DFT results

| Compound | Space group | Functional | Result |
|---|---|---|---|
| Mn3Ir | P6_3/mmc | GGA-PBE | cell volume V 93.42 Å³; number of formula units Z 2 |
| BaInAlSi | Cmcm | r²SCAN | volume of the conventional unit cell 421.8 Å³; number of atoms in the cell 16 |
| ordered Cd0.4Zn0.6S0.6Se0.4 | R3m | MACE-MPA-0+D3(BJ) (machine-learned potential) | unit-cell volume (hexagonal axes, 30 atoms) 689.2 Å³ |
| BaPdGeSi2 | I4mm | rSCAN | unit cell volume 206.1 Å³; number of formula units Z 2 |
| NiPtLi12 | P2/m | PET-OMat-S (machine-learned potential) | unit cell volume (14 atoms) 221.7 Å³ |
| gamma-CuI | - | vdW-DF-cx | volume of the unit cell (8 atoms) 214.1 Å³ |
| AlNbO4 | P2/c | r²SCAN | volume of the unit cell (Z = 2) 120.4 Å³; volume per atom 10.03 Å³ |
| ZrTaW2Ge2 | P4mm | GGA-PBEsol | conventional cell volume 100.2 Å³; number of formula units Z 1 |
| Ba4Ga2TiTeO12 | R-3m | HSEsol | cell volume V (hexagonal axes, Z = 3) 750.0 Å³; volume per atom 12.50 Å³ |
| YOs2 | Fd-3m | r²SCAN | cell volume V 429.6 Å³; number of formula units Z 8 |
| PbGe2SiS5 | Cm | PET-OMat-S (machine-learned potential) | unit cell volume (Z = 2) 414.7 Å³; volume per atom 23.04 Å³ |
| Gd2MoO5 | P2_1/c | r²SCAN | conventional cell volume 460.8 Å³; number of formula units Z 4 |